First-principles data

Task: estimate the GGA-PBEsol result for Rh$_3$CuGa$_4$ (space group #123).
Answer: cell volume V (8 atoms) 107.0 Å³

Q: What does r²SCANh give for fluorite-type AuGa$_2$?
A: The cell volume V (Z = 4) is 223.7 Å³.

Q: What does r²SCAN give for BaCu$_3$NbO$_5$ (space group #12)?
A: The cell volume V is 572.8 Å³, the number of formula units Z is 4 and the volume per atom is 14.32 Å³.

Task: estimate the SCAN result for Sr2RuN2 (space group I4/mmm).
Answer: cell volume V (Z = 2) 191.9 Å³

Task: estimate the PBE+D3 result for 3C-SiC (space group F-43m).
Answer: cell volume V 82.88 Å³ and number of atoms in the cell 8

Q: What does LDA give for PbHgS$_2$ (space group #156)?
A: The cell volume V is 113.9 Å³, the number of formula units Z is 1 and the volume per atom is 28.48 Å³.

Q: What does GGA-PBEsol give for Sc$_5$SiTe$_4$ (space group #166)?
A: The cell volume V (hexagonal axes) is 709.2 Å³ and the number of atoms in the cell is 30.

Task: estimate the r²SCAN result for TiWB3 (space group Cmcm).
Answer: cell volume V (Z = 4) 184.6 Å³

Task: estimate the rVV10 result for Pb$_3$Zn$_3$Te$_5$Se (space group #8).
Answer: cell volume V 826.7 Å³, number of formula units Z 2 and volume per atom 34.45 Å³

Task: estimate the SevenNet-0 (machine-learned potential) result for Pt2GeSi (space group Pmn21).
Answer: cell volume V 130.6 Å³ and number of atoms in the cell 8

Q: What does GGA-PBEsol give for CuCoSnS$_4$ (space group #74)?
A: The cell volume V is 485.7 Å³, the number of formula units Z is 4 and the volume per atom is 17.35 Å³.

Q: What does GGA-PBEsol give for BaK$_2$S$_2$ (space group #164)?
A: The cell volume V (Z = 1) is 158.4 Å³.

Task: estimate the PET-OMat-S+D3(BJ) (machine-learned potential) result for 1T-PtS$_2$ (remark: doubtful: it relaxed to a cell whose proportions differ from the given one's by over 8%).
Answer: cell volume V 51.76 Å³, number of atoms in the cell 3 and volume per atom 17.25 Å³

Task: estimate the HSE06 result for In$_3$Ga$_5$O$_9$N$_2$ (space group #156).
Answer: cell volume V 218.3 Å³ and number of formula units Z 1

Q: What does r²SCAN give for HfTiMoNi (space group #216)?
A: The cell volume V (Z = 4) is 250.2 Å³ and the volume per atom is 15.64 Å³.

Q: What does GFN1-xTB (tight binding) give for zinc-blende AlP (space group F-43m)?
A: The cell volume V is 172.0 Å³ and the number of atoms in the cell is 8.

Task: estimate the mBEEF result for NbMoB$_2$ (space group #38).
Answer: cell volume V (8 atoms) 85.27 Å³

Task: estimate the r²SCAN result for MnFe$_5$ (space group #38).
Answer: cell volume V 151.3 Å³ and number of formula units Z 2

Q: What does r²SCAN give for YNiIn$_4$ (space group #63)?
A: The cell volume V is 522.2 Å³, the number of atoms in the cell is 24 and the volume per atom is 21.76 Å³.

Q: What does HSE06 give for Zn$_2$TeS (space group #115)?
A: The cell volume V (4 atoms) is 96.96 Å³ and the volume per atom is 24.24 Å³.

Task: estimate the r²SCAN result for Pb$_2$Sb$_2$O$_7$ (space group #46).
Answer: cell volume V 620.8 Å³, number of formula units Z 4 and volume per atom 14.11 Å³

Q: What does HSE06 give for beta-AgGaO$_2$?
A: The cell volume V is 221.0 Å³ and the number of atoms in the cell is 16.

Q: What does r²SCAN give for L12 YAl$_3$?
A: The cell volume V (Z = 1) is 76.45 Å³ and the volume per atom is 19.11 Å³.

Task: estimate the HSE03 result for W3Mn (space group Cmmm) (remark: doubtful).
Answer: cell volume V (8 atoms) 125.6 Å³